Simulation summary

## La3Si5 (No. 190)
r²SCAN results
Vzz(La): 2.22 ×10²¹ V/m²
lanthanum electric field gradient (EFG) asymmetry parameter: 0.11
magnitude of CQ(La): 11.0 MHz
highest nuclear quadrupole resonance frequency of lanthanum: 2.36 MHz

## MgAg2In (No. 194)
r²SCAN results
Vzz(In): -8.10 ×10²¹ V/m²
indium electric field gradient (EFG) asymmetry parameter: 0.00
magnitude of CQ(In): 151 MHz
highest nuclear quadrupole resonance frequency of indium: 25.2 MHz

## Ca2ZnGa (No. 123)
r²SCAN results
Vzz(Ca): -0.89 ×10²¹ V/m²
calcium electric field gradient (EFG) asymmetry parameter: 0.39
magnitude of CQ(Ca): 0.878 MHz
highest nuclear quadrupole resonance frequency of calcium: 0.185 MHz
Vzz(Zn): -1.47 ×10²¹ V/m²
zinc electric field gradient (EFG) asymmetry parameter: 0.00

## wurtzite beryllium selenide
r²SCAN results
Vzz(Be): 0.009 ×10²¹ V/m²
beryllium electric field gradient (EFG) asymmetry parameter: 0.00
magnitude of CQ(Be): 0.012 MHz
highest nuclear quadrupole resonance frequency of beryllium: 0.006 MHz
Vzz(Se): 0.99 ×10²¹ V/m²
selenium electric field gradient (EFG) asymmetry parameter: 0.00

## LiSc2SbO6 (No. 146)
r²SCAN results
Vzz(Li): 0.148 ×10²¹ V/m²
lithium electric field gradient (EFG) asymmetry parameter: 0.00
magnitude of CQ(Li): 0.143 MHz
highest nuclear quadrupole resonance frequency of lithium: 0.072 MHz
Vzz(Sb): 1.16 ×10²¹ V/m²
antimony electric field gradient (EFG) asymmetry parameter: 0.00

## FrInPb (P4/nmm)
r²SCAN results
Vzz(Pb): -16.6 ×10²¹ V/m²
lead electric field gradient (EFG) asymmetry parameter: 0.00

## C6H16N2O10Te2V2 (No. 2)
r2SCAN+rVV10 results
Vzz(N): -2.86 ×10²¹ V/m²
nitrogen electric field gradient (EFG) asymmetry parameter: 0.71
magnitude of CQ(N): 1.42 MHz
highest nuclear quadrupole resonance frequency of nitrogen: 1.31 MHz
Vzz(V): 2.93 ×10²¹ V/m²
vanadium electric field gradient (EFG) asymmetry parameter: 1

## CUBICON-type Na3VP3O9N
r2SCAN+U results
Vzz(V): 8.41 ×10²¹ V/m²
vanadium electric field gradient (EFG) asymmetry parameter: 0.00
magnitude of CQ(V): 10.6 MHz
highest nuclear quadrupole resonance frequency of vanadium: 2.27 MHz
Vzz(P): 4.19 ×10²¹ V/m²
phosphorus electric field gradient (EFG) asymmetry parameter: 0.73

## Ba2CaUO6 (P21/c)
r²SCAN results
Vzz(Ba): -7.06 ×10²¹ V/m²
barium electric field gradient (EFG) asymmetry parameter: 0.06
magnitude of CQ(Ba): 40.3 MHz
highest nuclear quadrupole resonance frequency of barium: 20.2 MHz
Vzz(Ca): -0.51 ×10²¹ V/m²
calcium electric field gradient (EFG) asymmetry parameter: 0.69

## La12Ru6Sn (No. 204)
r²SCAN results
Vzz(La): -12.3 ×10²¹ V/m²
lanthanum electric field gradient (EFG) asymmetry parameter: 0.32
magnitude of CQ(La): 61.4 MHz
highest nuclear quadrupole resonance frequency of lanthanum: 13.0 MHz
Vzz(Ru): 6.06 ×10²¹ V/m²
ruthenium electric field gradient (EFG) asymmetry parameter: 0.81

## KAgTiTe3 (No. 11)
r2SCAN+rVV10 results
Vzz(Ti): -2.50 ×10²¹ V/m²
titanium electric field gradient (EFG) asymmetry parameter: 0.05
magnitude of CQ(Ti): 15.0 MHz
highest nuclear quadrupole resonance frequency of titanium: 3.20 MHz

## La2Mg4CoPt (No. 38)
r²SCAN results
Vzz(Co): -4.69 ×10²¹ V/m²
magnitude of CQ(Co): 47.7 MHz
highest nuclear quadrupole resonance frequency of cobalt: 10.1 MHz

## Y4Sb2PTe (No. 10)
r2SCAN+rVV10 results
Vzz(P): -0.59 ×10²¹ V/m²
phosphorus electric field gradient (EFG) asymmetry parameter: 0.05
Vzz(Te): -3.83 ×10²¹ V/m²
tellurium electric field gradient (EFG) asymmetry parameter: 0.27

## RbBiCr2O8 (No. 52)
r²SCAN results
Vzz(Rb): -3.35 ×10²¹ V/m²
rubidium electric field gradient (EFG) asymmetry parameter: 0.40
magnitude of CQ(Rb): 10.8 MHz
highest nuclear quadrupole resonance frequency of rubidium: 5.56 MHz
Vzz(Bi): -19.1 ×10²¹ V/m²
bismuth electric field gradient (EFG) asymmetry parameter: 0.34

## CaHAt2 (No. 2)
r2SCAN+rVV10 results
Vzz(Ca): 0.157 ×10²¹ V/m²
calcium electric field gradient (EFG) asymmetry parameter: 0.19
magnitude of CQ(Ca): 0.155 MHz
highest nuclear quadrupole resonance frequency of calcium: 0.033 MHz
Vzz(H): 3.23 ×10²¹ V/m²
hydrogen electric field gradient (EFG) asymmetry parameter: 0.01

## Y2Ag2Si3 (No. 63)
r²SCAN results
Vzz(Ag): -3.10 ×10²¹ V/m²
silver electric field gradient (EFG) asymmetry parameter: 0.37